{"compound": "C7H8N6O2S", "space_group": "P-1, #2", "method": "r2SCAN+rVV10", "average Bader volume of C [Å^3]": 8.1, "average Bader volume of H [Å^3]": 4.9, "average Bader volume of O [Å^3]": 16.5, "average Bader volume of N [Å^3]": 13.1, "average Bader volume of S [Å^3]": 24.9}
{"compound": "K2PbGeO4", "space_group": "Pmn21", "method": "r2SCAN", "average Bader volume of K [Å^3]": 20.0, "average Bader volume of Pb [Å^3]": 27.6, "average Bader volume of Ge [Å^3]": 8.7, "average Bader volume of O [Å^3]": 18.0}
{"compound": "sodium scandium indium oxide (Na2ScInO4)", "space_group": "P2/m, #10", "method": "r2SCAN", "average Bader volume of Na [Å^3]": 7.9, "average Bader volume of Sc [Å^3]": 8.4, "average Bader volume of In [Å^3]": 11.8, "average Bader volume of O [Å^3]": 15.0}
{"compound": "Fr3(B12H12)Br", "space_group": "R-3m", "method": "r2SCAN", "average Bader volume of Fr [Å^3]": 43.1, "average Bader volume of B [Å^3]": 6.8, "average Bader volume of H [Å^3]": 11.5, "average Bader volume of Br [Å^3]": 44.8}
{"compound": "strontium palladium indium antimonide (Sr2Pd3InSb4)", "space_group": "P-4m2, #115", "method": "r2SCAN+rVV10", "average Bader volume of Sr [Å^3]": 19.8, "average Bader volume of Pd [Å^3]": 23.1, "average Bader volume of In [Å^3]": 22.1, "average Bader volume of Sb [Å^3]": 28.0}
{"compound": "intermetallic Fe2NiIr", "space_group": "I4/mmm, #139", "method": "r2SCAN", "average Bader volume of Fe [Å^3]": 10.0, "average Bader volume of Ni [Å^3]": 11.2, "average Bader volume of Ir [Å^3]": 18.1}
{"compound": "GeSi2As3", "space_group": "C2/m, #12", "method": "r2SCAN+rVV10", "average Bader volume of Ge [Å^3]": 19.7, "average Bader volume of Si [Å^3]": 15.2, "average Bader volume of As [Å^3]": 29.7}
{"compound": "PtCu2Al6", "space_group": "Immm", "method": "r2SCAN", "average Bader volume of Pt [Å^3]": 38.0, "average Bader volume of Cu [Å^3]": 28.1, "average Bader volume of Al [Å^3]": 8.7}
{"compound": "Ag2AtF·H2O", "space_group": "P21", "method": "r2SCAN+rVV10", "average Bader volume of Ag [Å^3]": 20.2, "average Bader volume of O [Å^3]": 15.9, "average Bader volume of H [Å^3]": 1.4, "average Bader volume of At [Å^3]": 38.8, "average Bader volume of F [Å^3]": 14.7}
{"compound": "intermetallic Sr3Pt2Ga9", "space_group": "Immm, #71", "method": "r2SCAN", "average Bader volume of Sr [Å^3]": 18.2, "average Bader volume of Pt [Å^3]": 25.4, "average Bader volume of Ga [Å^3]": 20.0}
{"compound": "C5H11O6P", "space_group": "P-1", "method": "r2SCAN+rVV10", "average Bader volume of C [Å^3]": 7.3, "average Bader volume of H [Å^3]": 5.8, "average Bader volume of P [Å^3]": 2.9, "average Bader volume of O [Å^3]": 15.5}
{"compound": "Cs3SbSe3", "space_group": "P213, #198", "method": "r2SCAN+rVV10", "average Bader volume of Cs [Å^3]": 40.4, "average Bader volume of Sb [Å^3]": 36.8, "average Bader volume of Se [Å^3]": 44.4}